Computed values

La4N2S3 (C2/c, #15)
functional: DFT (r2SCAN)
stiffness coefficient c11: 127 GPa
stiffness coefficient c12: 48.0 GPa
stiffness coefficient c13: 47.1 GPa
stiffness coefficient c22: 148 GPa
stiffness coefficient c23: 55.0 GPa
stiffness coefficient c33: 85.6 GPa

RbNaZnBr4 (P21/m)
functional: r2SCAN+rVV10
m_h* (∥ b): 0.54 m0
hole effective mass m_h* at 8° from the (100) normal: 11 m0
hole effective mass at 8° from the c axis: 26 m0

MoRhP (Pnma, #62)
functional: DFT (r2SCAN)
magnetization M: 0.00 Bohr magnetons per atom

CaTiIr2Si (I-4m2, #119)
functional: DFT (r2SCAN)
modulus of the titanium nuclear quadrupole coupling e²Qq/h: 6.55 MHz
highest pure quadrupole resonance frequency of titanium: 1.40 MHz
V_zz(Si): 0.83 ×10²¹ V/m²
electric field gradient asymmetry η at the silicon nucleus: 0.00

CaAg6F8 (R-3, #148)
functional: r2SCAN shifted to the HSE06 gap
long-wavelength index of refraction: 1.82
high-frequency dielectric constant ε_∞: 3.30
n at 589 nm: 1.87
Δn(λ → ∞): 0.009
double refraction for 589 nm light: 0.005
energy at which direct absorption first reaches 1 per micrometre: 2.76 eV

ZnIn6Al2SnN10 (P1, #1)
functional: DFT (r2SCAN)
cell volume per atom: 14.0 Å3/atom

Tc3MnRu3B3 (P6_3mc, #186)
functional: DFT (PBEsol)
density: 10.32 g/cm3
N(E_F): 0.68 per eV per atom

Ca3ZnGe5O14 (P321, #150), absolute temperature 300 K
functional: DFT (r2SCAN)
cutoff frequency for 50% of the phonon heat transport in 100 nm grains: 73 cm⁻¹
cutoff frequency for 90% of the phonon heat transport in 100 nm grains: 330 cm⁻¹

AlBAs2 (P-4m2, #115)
functional: DFT (r2SCAN)
calculated E_g: 0.83 eV

LaHfGe3 (P6_3/mmc, #194)
functional: DFT (r2SCAN)
La 5d PDOS per atom integrated over occupied states: 2.0
La 5d-band center vs. E_F (occupied states): -3.04 eV
La 4f PDOS per atom integrated over occupied states: 0.2
La 4f-band center vs. E_F (occupied states): -1.51 eV
Hf 5d PDOS per atom integrated over occupied states: 3.2
Hf 5d-band center vs. E_F (occupied states): -2.45 eV

stannite-type Cu2ZnSiTe4
functional: r2SCAN+rVV10
equilibrium crystal shape (ECS) elongation: 1
degree of flatness of the equilibrium particle shape: 1.07
area fraction of the dominant facet family in the Wulff shape: 41 %
surface energy weighted by Wulff facet area fractions: 0.551 J/m^2
energy of formation of a 5 nm nanocrystal: -0.093 eV per atom
equilibrium crystal shape (ECS) sphericity Ψ: 0.95

Bi4SiSe7 (P-3m1, #164)
functional: r2SCAN+SOC
remark: The undoped crystal's own electrons and holes change the coefficient by 10 μV/K or more up to 10¹⁹ per cm³ at 300 K, up to 10²⁰ at 600 K and up to 10²¹ at 900 K, and the second set's often at heavier doping and lower temperature too. Those values, of which some even have their sign reversed, hang on the gap, and on giving electrons and holes the same relaxation time. r2SCAN usually makes a gap too narrow. HSE06 gives these bands a gap of 0.22 eV
Seebeck coefficient S of the undoped material at 300 K: -112 μV K⁻¹
Seebeck coefficient S of the undoped material at 600 K: -85 μV K⁻¹
Seebeck coefficient S of the undoped material at 900 K: -88 μV K⁻¹

Ag3Zn2Ga2 (C2/m, #12)
functional: DFT (r2SCAN)
stiffness coefficient c46: 3.5 GPa

PdTiO2 (Pmma, #51)
functional: r2SCAN+U
remark: the magnetic order is undecided
largest atomic magnetic moment: 0.39 Bohr magnetons
μ_0M_s: 0.07 T
abs(P(E_F)): 55 %
lowest energy among non-FM spin configurations, referenced to FM: 0.0 meV per magnetic atom

TiVGe(001) slab (Pnma, #62), 8.0 Å thick layer
functional: DFT (PBEsol)
mean density of states in a window of roughly ±0.2 eV centred on E_F: 1.053 states/eV per atom

Ni(111) on KTaO3(110) (cubic perovskite structure)
functional: r2SCAN+rVV10
remark: this method failed a lab check: a work of adhesion's change between two substrates
work of separation: 1.11 J/m^2
work of adhesion (capped at twice the metal surface energy): 1.11 J/m^2
wetting angle θ: 123 deg